crystal  symmetry  functional  remark  ⟨μ_spin(V)⟩ including induced moments [μB]
Hf3VP4  P3m1  r²SCAN  With all its spins parallel, the crystal lies 107 meV per spin above this order in r2SCAN, which is far more than in the model. So its spins don't follow the model, and none of these values can be relied on  1.63